First-principles data

compound	space group	theory	result
Zr₃NiAu₂Al₃	P6̄2m	r2SCAN meta-GGA	G 70.3 GPa; E 182 GPa; ν 0.29; density ρ 8.44 g/cm3; bulk modulus 146 GPa; universal elastic anisotropy index 0.70
YAgPb	P-62m	r2SCAN meta-GGA	G 36 GPa; E 92 GPa